Computed values

Within r²SCAN+rVV10 with HSE06 band edges, a Pd(100)/ZrSiO<sub>4</sub>(110) Schottky contact (remark: this method failed a lab check: a barrier's change between two metals on one substrate) is found to have a Φ<sub>Bn</sub> of 2.38 eV and a Φ<sub>Bp</sub> of 4.10 eV.

Within SCAN+rVV10, LiCdP [R-3m] is found to have an average volume per atom of 19 Å³ per atom.

ZrNbAl6 [Cmmm] was studied in DFT (LDA), where its heat of formation equals -0.5 eV per atom.

Within DFT (r2SCAN), NaPbAlF<sub>6</sub> [P-31c, #163] is found to have a zz component of the Al electric-field-gradient tensor in its principal axis system of 0.091 ×10²¹ V/m², an asymmetry parameter η of the Al EFG tensor of 0.00, a magnitude of the Al quadrupole coupling constant of 0.323 MHz, a highest zero-field quadrupole resonance frequency of the Al nuclei of 0.097 MHz, a zz component of the F electric-field-gradient tensor in its principal axis system of 6.99 ×10²¹ V/m² and an asymmetry parameter η of the F EFG tensor of 0.36.

Within DFT (r2SCAN), KY(SeO<sub>4</sub>)<sub>2</sub> [C2/m, #12] is found to have a mean atoms-in-molecules (AIM) charge on K of 0.91 e, a mean atoms-in-molecules (AIM) charge on Y of 2.36 e, a mean atoms-in-molecules (AIM) charge on Se of 3.02 e and a mean atoms-in-molecules (AIM) charge on O of -1.16 e.

Within DFT (r2SCAN), Bi2(SO4)(TeO3)2 [C2/c] is found to have a single-axis rms displacement u<sub>rms</sub> (Bi, 298 K) of 0.111 Å, a single-axis rms displacement u<sub>rms</sub> (Te, 298 K) of 0.104 Å, a single-axis rms displacement u<sub>rms</sub> (S, 298 K) of 0.111 Å and a single-axis rms displacement u<sub>rms</sub> (O, 298 K) of 0.145 Å.

Cr<sub>Te</sub> in YAlTeO<sub>6</sub> [P-31c, #163] was studied in r²SCAN with HSE06 band edges (remark: further charges may be stable), where its (2−/3−) CTL above the VBM equals 4.26 eV, its (2−/3−) CTL below the CBM equals 1.38 eV, its (3−/4−) CTL above the VBM equals 5.42 eV and its (3−/4−) CTL below the CBM equals 0.21 eV.

CrW<sub>2</sub>Se<sub>4</sub>S<sub>2</sub> [Pc, #7] was studied in r²SCAN+rVV10, where its number of electrons in occupied 3p states per S atom equals 4.4 and its barycentre of the filled part of the S 3p band referenced to the Fermi energy equals -3.32 eV.

SrCaAuSn [F-43m, #216] was studied in DFT (r2SCAN), where its mean atoms-in-molecules (AIM) charge on Sr equals 1.34 e, its mean atoms-in-molecules (AIM) charge on Ca equals 1.39 e, its mean atoms-in-molecules (AIM) charge on Au equals -1.27 e and its mean atoms-in-molecules (AIM) charge on Sn equals -1.46 e.

Within r²SCAN+rVV10 and r²SCAN, SrLa2Se4 [I-42d] is found to have a Frohlich constant for electrons of 1.49, an E<sub>b</sub> (electron polaron) of 37 meV, a polaron-renormalized electron effective mass of 0.80 m_0 and an effective LO phonon energy ħω_LO of 25 meV.

Within rVV10, C<sub>8</sub>H<sub>22</sub>N<sub>2</sub>O<sub>20</sub> [P-1, #2] (under an applied pressure of 1.5 GPa) (remark: doubtful: the cell's symmetry or starting geometry may have kept it from a lower structure) is found to have a harmonic average of the effective mass of holes over crystal directions of 3.021 m_0.

Within HSE06+SOC, p-type transport in LaHO [P4/nmm, #129] is found to have a Seebeck coefficient (1e+18 cm⁻³ doping, 900 K) of 630 uV/K, a Seebeck coefficient (1e+19 cm⁻³ doping, 900 K) of 432 uV/K and a Seebeck coefficient (1e+20 cm⁻³ doping, 900 K) of 240 uV/K.

Within DFT (r2SCAN), AgAu<sub>5</sub>Zn<sub>8</sub> [I-4, #82] is found to have a L* of 89, a redness (a*) of 0.00, a CIELAB b* (+ yellow, − blue) of -1 and a C*<sub>ab</sub> of 1.

IrCu<sub>2</sub>Zn<sub>2</sub> [C2/c, #15] was studied in DFT (r2SCAN), where its D(E<sub>F</sub>) with spin-orbit interaction equals 0.37 per eV per atom and its cohesive energy per atom with spin-orbit coupling (SOC) equals 3.54 eV per atom.

Within DFT (r2SCAN), Ti<sub>4</sub>Ir<sub>2</sub>Pd<sub>3</sub> [C2/m, #12] is found to have a resistivity × MFP, worst axis of 21.1 ×10⁻¹⁶ Ω m² and a current spin polarisation P of -13 %.

MgMn<sub>3</sub>CrO<sub>8</sub> [C2/m, #12] was studied in r²SCAN+U, where its E<sub>hull</sub> equals 88 meV per atom and its density ρ equals 4.42 g/cm^3.

Conduction electrons in BPS<sub>4</sub> [I222, #23] was studied in HSE06+SOC, where its Seebeck coefficient (1e+18 cm⁻³ doping, 900 K) equals -694 uV/K, its Seebeck coefficient (1e+19 cm⁻³ doping, 900 K) equals -496 uV/K, its Seebeck coefficient (1e+20 cm⁻³ doping, 900 K) equals -300 uV/K and its Seebeck coefficient (1e+21 cm⁻³ doping, 900 K) equals -127 uV/K.

Within rev-vdW-DF2, LiFeI<sub>4</sub> [P2/m, #10] (antiferromagnetic order between adjacent (010) planes) is found to have a magnetic moment per atom of 0.0 μB/atom.

Within r²SCAN+rVV10 with HSE06 band edges, H<sub>i</sub> in Cd<sub>4</sub>BeSe<sub>5</sub> [I-4, #82] (under the most favorable growth conditions for the defect) is found to have a defect formation energy E^f for a mid-gap Fermi level of 1.67 eV.

Within DFT (r2SCAN), K<sub>2</sub>ClF<sub>6</sub> [C2/m, #12] is found to have an E<sub>hull</sub> of 38 meV per atom, a cohesive energy E<sub>c</sub> of 2.61 eV per atom and a density ρ of 2.81 g/cm^3.

Pd on Ta's site in Ta2Pd3Se8 [Pbam] (in the growth that favours it most) was studied in r²SCAN with HSE06 band edges, where its defect formation energy E^f for a mid-gap Fermi level equals 1.77 eV.

Within BEEF-vdW, NbAs<sub>2</sub> [C2/m, #12] (+1.2% biaxial strain parallel to (001)) is found to have a strain energy E<sub>s</sub> of 4.063 meV per atom and an average in-plane stress (σ<sub>xx</sub> + σ<sub>yy</sub>)/2 (tensile > 0) of 3.041 GPa.

Within DFT (r2SCAN), AgCu<sub>2</sub>TeSe [P2<sub>1</sub>/m, #11] is found to have a wavelength of the dip in R(λ) of 660 nm and a minimum reflectance of the dip of 11 %.

Within DD-RSH-CAM, Li<sub>Zn</sub> in ZnBeGe<sub>2</sub>N<sub>4</sub> [I-4, #82] (remark: further charges may be stable) is found to have a (0/−) CTL above the VBM of 0.98 eV and a (0/−) CTL below the CBM of 3.38 eV.

BaAgScSe3 [P21/m] was studied in hybrid DFT (HSE06), where its calculated E<sub>g</sub>^dir equals 1.53 eV and its calculated E<sub>g</sub> (with SOC) equals 1.38 eV.

Within r²SCAN+rVV10, Bi<sub>2</sub>CuTiS<sub>5</sub> [Cmc2<sub>1</sub>, #36] is found to have a zz component of the Cu electric-field-gradient tensor in its principal axis system of 4.83 ×10²¹ V/m², an asymmetry parameter η of the Cu EFG tensor of 0.27, a magnitude of the Cu quadrupole coupling constant of 25.7 MHz, a highest zero-field quadrupole resonance frequency of the Cu nuclei of 13.0 MHz, a zz component of the Ti electric-field-gradient tensor in its principal axis system of -1.49 ×10²¹ V/m² and an asymmetry parameter η of the Ti EFG tensor of 0.44.

Within DFT (r2SCAN), ErBi2O4Br [P4/mmm] is found to have a single-axis rms displacement u<sub>rms</sub> (Er, 298 K) of 0.076 Å, a single-axis rms displacement u<sub>rms</sub> (Bi, 298 K) of 0.074 Å, a single-axis rms displacement u<sub>rms</sub> (O, 298 K) of 0.084 Å and a single-axis rms displacement u<sub>rms</sub> (Br, 298 K) of 0.120 Å.

The (001) surface plane of MgAu<sub>2</sub>F<sub>8</sub> [P2<sub>1</sub>/c, #14] (outermost layer F, subsurface F and Au, from the bulk band edges) was studied in hybrid DFT (HSE06), where its VBM depth below vacuum equals 11.2 eV.

Within r²SCAN with HSE06 band edges, the VPd<sub>3</sub>/AlGaN<sub>2</sub>(000-1) interface (remark: this method failed its lab check) is found to have a Φ<sub>Bn</sub> of 2.32 eV and a Φ<sub>Bp</sub> of 1.87 eV.

Within r²SCAN with HSE06's shift, amorphous Al63Li27B10 oxide (remark: a learned potential made the glass) is found to have a calculated Tauc bandgap E<sub>g</sub> of 5.695 eV and a RI at 633 nm of 1.621.

Na<sub>4</sub>GaI<sub>5</sub> [I4/m, #87] was studied in DFT-PBEsol, where its lowest optical phonon frequency at Γ (imaginary shown as negative) equals 32.05 1/cm, its average high-frequency dielectric constant equals 4.356, its isotropically averaged refractive index n(λ → ∞) equals 2.087 and its refractive index difference n<sub>e</sub> − n<sub>o</sub> equals 0.129.

Within r²SCAN+U+rVV10, Cr(NH<sub>3</sub>)<sub>2</sub>HP<sub>2</sub>O<sub>7</sub>·3H<sub>2</sub>O [P-1, #2] is found to have a C44 of 17.3 GPa, a C55 of 10.9 GPa, a C66 of 17.6 GPa, a C14 of 1.4 GPa, a C15 of -1.0 GPa and a C16 of 13.8 GPa.